First-principles data

Calculations on I on Se's site in CsGaSe3 in P21/c (site 4e at 0.5 0.67 0.69, in the growth that favours it most) with r2SCAN+rVV10 with HSE06 band edges (remark: further charges may be stable) yield a formation energy (charge +1, Fermi level at VBM) of 0.62 eV, a formation energy (charge 0, Fermi level at VBM) of 1.93 eV and a formation energy (charge -1, Fermi level at VBM) of 3.08 eV.
With r2SCAN with HSE06 band edges, we obtain for an As(P) center in SrP3 in C2/m (site 8j at 0.15 0.25 0.99, in the growth that favours it most) a formation energy (charge +2, Fermi level at VBM) of 0.59 eV, a formation energy (charge +1, Fermi level at VBM) of 0.22 eV and a formation energy (charge 0, Fermi level at VBM) of 0.07 eV.